Calculated properties

RuRh2Ga3 (space group P4/mmm) was studied in r²SCAN, where its volume per atom equals 13.5 A^3/atom.

BaCo3(CO3)4 (space group R3) was studied in r2SCAN+U, where its volume per atom equals 11.0 A^3/atom.

Within r2SCAN+U, Cs2Ni2W3O12 (space group P213) is found to have a volume per atom of 16.7 A^3/atom.

Within r²SCAN, YSc2N3 (space group Immm) is found to have a volume per atom of 12.5 A^3/atom.